Calculated properties

| compound | space group | method | result |
|---|---|---|---|
| Ba2CdSnO5 | Ima2 | DFT-HSE06 | theoretical minimum direct band gap 2.49 eV |
| KLuGe2O6 | C2/c | DFT-HSE06 | theoretical minimum direct band gap 5.37 eV; theoretical band gap including spin-orbit coupling 5.36 eV; theoretical minimum direct band gap with spin-orbit coupling 5.36 eV |